Simulation summary

- CuCd2InS4 (I-42m), (102) surface: PBEsol surface energy 0.5 J m-2
- SnPd4Ti (C2/m): r2SCAN real relative permittivity (n² − k²) at 633 nm 6.4, imaginary part of the relative permittivity at 633 nm 23
- zirconium pyroarsenate (C2/c), hole transport: r2SCAN+SOC S (300 K, doping 1e+18 cm⁻³) 690 uV/K, S (300 K, doping 1e+19 cm⁻³) 492 uV/K, S (300 K, doping 1e+20 cm⁻³) 296 uV/K, S (300 K, doping 1e+21 cm⁻³) 122 uV/K
- Al4PtSr (Cmcm): r2SCAN elastic stiffness constant C44 50.1 GPa, elastic stiffness constant C55 69.2 GPa, elastic stiffness constant C66 54.0 GPa